According to LDA, GaSb has a unit-cell volume of 221.2 Å³ and a number of formula units Z of 4.
At the LDA level, Pd7In (Fm-3m) shows a unit-cell volume of 467.8 Å³ and a number of atoms in the cell of 32.
At the SCAN+rVV10 level, Al3In3P2As3Sb (Pmm2) shows a unit-cell volume of 303.1 Å³ and a number of atoms in the cell of 12.
At the HSE06 level, SnO2 (I-42d) shows a unit-cell volume (12 atoms) of 279.7 Å³.
At the r²SCAN level, Ni7Mg2 (C2/m) shows a unit-cell volume (18 atoms) of 218.9 Å³ and a volume per atom of 12.16 Å³.
At the rev-vdW-DF2 level, Mo3S2Se4 (Cm) shows a unit-cell volume of 351.8 Å³ and a number of formula units Z of 2.
At the r2SCAN-L level, GeSi4C4Sn (P3m1) shows a unit-cell volume of 132.4 Å³ and a number of atoms in the cell of 10.
At the r2SCAN+rVV10 level, TlKTe2 (I-4) shows a unit-cell volume of 1095 Å³, a number of atoms in the cell of 32 and a volume per atom of 34.22 Å³.